r²SCAN predicts that MnIr2Zn (Fm-3m) has a cell volume of 217.3 Å³ and a number of atoms in the cell of 16.
PBEsol predicts that MgTa3B8 (P6/mmm) has a volume of the unit cell (12 atoms) of 110.0 Å³ and a volume per atom of 9.165 Å³.
PBEsol predicts that Mg3Zn3S5Se (Cm) has a unit cell volume (Z = 2) of 513.2 Å³.
r²SCAN gives Ba3Ca4H12Cl2 (P-6, hexagonal) a cell volume V of 337.5 Å³ and a number of atoms in the cell of 21.